First-principles data

MACE-MPA-0+D3(BJ) (machine-learned potential) gives trigonal RbCaSbI6 (P312) a cell volume V (Z = 1) of 412.3 Å³.
DFT-PBE predicts that HoFe6Al6 (Immm) has a cell volume V (26 atoms) of 364.8 Å³.
DFT-r2SCAN predicts that Y5Sc4Pt4 (I4/m) has a cell volume V (26 atoms) of 605.0 Å³.
PET-OMAD-S (machine-learned potential) gives Sn2S3Te (C2) a cell volume V of 360.8 Å³ and a number of formula units Z of 2.
r2SCAN+D3(BJ) predicts that trigonal HfZrS4 (P-3m1) has a cell volume V of 134.6 Å³ and a number of formula units Z of 1.
PET-MAD-S 1.6 (machine-learned potential) predicts that In2BAs3 (I4/mmm) has a cell volume V of 243.4 Å³ and a number of formula units Z of 2.
DFT-r2SCAN gives hexagonal ScMn3Ge2 (P6_3/mmc) a cell volume V of 196.6 Å³ and a number of atoms in the cell of 12.
HSEsol gives orthorhombic CsPbTaO4 (Pnma) a cell volume V (28 atoms) of 560.0 Å³ and a volume per atom of 20.00 Å³.
DFT-r2SCAN gives Sn3PbGe4Si4 (P1) a cell volume V (12 atoms) of 309.7 Å³.
DFT-r2SCAN predicts that pyrite-type RhTe2 has a cell volume V of 274.6 Å³ and a number of atoms in the cell of 12.
DFT-r2SCAN gives rhombohedral MgGeN2 (R-3m) a cell volume V (hexagonal axes) of 167.0 Å³ and a number of formula units Z of 3.
SevenNet-0 (machine-learned potential) predicts that cubic K2SiF6 (Fm-3m) has a cell volume V (Z = 4) of 565.3 Å³.
DFT-PBE predicts that cubic Mg3Sc (Pm-3m) has a cell volume V of 92.06 Å³, a number of formula units Z of 1 and a volume per atom of 23.02 Å³.
r2SCAN+rVV10 predicts that orthorhombic AgZnInTe3 (C222_1) has a cell volume V (Z = 4) of 757.7 Å³.
r2SCAN+rVV10 gives monoclinic ZrMo2O6 (P2_1/c) a cell volume V (72 atoms) of 805.0 Å³ and a volume per atom of 11.18 Å³.
DFT-PBEsol gives tetragonal NbP (I4_1md) a cell volume V of 124.5 Å³, a number of formula units Z of 4 and a volume per atom of 15.56 Å³.